B1 BaS; PET-OMAD-S (machine-learned potential); cell volume 255.5 Å³; number of atoms in the cell 8
CdTaVO6 in #2; PBE+U; cell volume (18 atoms) 236.0 Å³